Calculated properties

PBEsol gives zirconium monotelluride (ZrTe) [#129] a lowest optical phonon at the zone centre (negative if imaginary) of 65.69 cm⁻¹, a mean linear thermal expansion coefficient at 300 K of 11.25 10⁻⁶/K, a thermal expansion coefficient across the c axis at 300 K of 9.010 10⁻⁶/K, a mean Grüneisen parameter at 300 K of 1.057, a heat capacity at constant pressure at 300 K of 48.32 J/(mol K) and an entropy at 298.15 K of 74.30 J/(mol K).
PET-OMAD-S (machine-learned potential) gives CaGe3Mg4 [#123] a lowest optical phonon at the zone centre (negative if imaginary) of 38.38 cm⁻¹, a mean linear thermal expansion coefficient at 300 K of 22.21 10⁻⁶/K, a mean Grüneisen parameter at 300 K of 1.824, a heat capacity at constant pressure at 300 K of 193.60 J/(mol K) and an entropy at 298.15 K of 268.96 J/(mol K).
Experiment gives Ag2CO3 (P21/m) at ambient pressure a heat capacity of 112.26 J/(mol K) (298 K) and a standard entropy of 167.4 J/(mol K) (298 K). PBEsol gives monoclinic silver carbonate (Ag2CO3) (under 12 GPa pressure) a lowest optical phonon at the zone centre (negative if imaginary) of 25.27 cm⁻¹, a mean linear thermal expansion coefficient at 300 K of 9.188 10⁻⁶/K, a mean Grüneisen parameter at 300 K of 1.273, a heat capacity at constant pressure at 300 K of 105.84 J/(mol K) and an entropy at 298.15 K of 141.18 J/(mol K).
PBEsol predicts that AlV [#65] has a lowest optical phonon at the zone centre (negative if imaginary) of 217.4 cm⁻¹, a mean linear thermal expansion coefficient at 300 K of 8.953 10⁻⁶/K, a mean Grüneisen parameter at 300 K of 1.548, a heat capacity at constant pressure at 300 K of 45.00 J/(mol K) and an entropy at 298.15 K of 45.54 J/(mol K).
r2SCAN predicts that AsIn4Sb3 [#115] has a lowest optical phonon at the zone centre (negative if imaginary) of 38.16 cm⁻¹, a mean linear thermal expansion coefficient at 300 K of 5.838 10⁻⁶/K, a mean Grüneisen parameter at 300 K of 0.681, a heat capacity at constant pressure at 300 K of 193.36 J/(mol K) and an entropy at 298.15 K of 339.76 J/(mol K).
r2SCAN predicts that MgRh2Si [#225] has a lowest optical phonon at the zone centre (negative if imaginary) of 195.1 cm⁻¹, a mean linear thermal expansion coefficient at 300 K of 10.35 10⁻⁶/K, a mean Grüneisen parameter at 300 K of 2.218, a heat capacity at constant pressure at 300 K of 91.84 J/(mol K) and an entropy at 298.15 K of 105.04 J/(mol K).
r2SCAN gives AsCaMg2Sb [#156] a lowest optical phonon at the zone centre (negative if imaginary) of 95.87 cm⁻¹, a mean linear thermal expansion coefficient at 300 K of 13.65 10⁻⁶/K, a thermal expansion coefficient across the c axis at 300 K of 12.25 10⁻⁶/K, a thermal expansion coefficient along the c axis at 300 K of 16.46 10⁻⁶/K, a mean Grüneisen parameter at 300 K of 1.320 and a heat capacity at constant pressure at 300 K of 118.85 J/(mol K).
PBEsol gives BeSb2Sn [#122] a lowest optical phonon at the zone centre (negative if imaginary) of 54.16 cm⁻¹, a mean linear thermal expansion coefficient at 300 K of 5.480 10⁻⁶/K, a mean Grüneisen parameter at 300 K of 0.637, a heat capacity at constant pressure at 300 K of 89.64 J/(mol K) and an entropy at 298.15 K of 139.40 J/(mol K).
PET-OMAD-S (machine-learned potential) predicts that Y6Al2N [Fm-3m] has a lowest optical phonon at the zone centre (negative if imaginary) of 43.29 cm⁻¹, a mean linear thermal expansion coefficient at 300 K of 10.35 10⁻⁶/K, a mean Grüneisen parameter at 300 K of 1.211, a heat capacity at constant pressure at 300 K of 211.86 J/(mol K) and an entropy at 298.15 K of 304.11 J/(mol K).
PET-OMAD-S (machine-learned potential) gives AsGa4P2Sb [#111] a lowest optical phonon at the zone centre (negative if imaginary) of 69.17 cm⁻¹, a mean linear thermal expansion coefficient at 300 K of 6.675 10⁻⁶/K, a mean Grüneisen parameter at 300 K of 0.791, a heat capacity at constant pressure at 300 K of 183.68 J/(mol K) and an entropy at 298.15 K of 253.20 J/(mol K).
PET-OMAD-S (machine-learned potential) gives half-Heusler AsLiMg a lowest optical phonon at the zone centre (negative if imaginary) of 243.7 cm⁻¹, a mean linear thermal expansion coefficient at 300 K of 15.56 10⁻⁶/K, a mean Grüneisen parameter at 300 K of 1.187, a heat capacity at constant pressure at 300 K of 68.43 J/(mol K) and an entropy at 298.15 K of 81.66 J/(mol K).
PBEsol predicts that PbSn2Te3 [P-3m1] has a lowest optical phonon at the zone centre (negative if imaginary) of 27.66 cm⁻¹, a mean linear thermal expansion coefficient at 300 K of 19.05 10⁻⁶/K, a thermal expansion coefficient across the c axis at 300 K of 20.02 10⁻⁶/K, a thermal expansion coefficient along the c axis at 300 K of 17.12 10⁻⁶/K, a mean Grüneisen parameter at 300 K of 2.067 and a heat capacity at constant pressure at 300 K of 153.06 J/(mol K).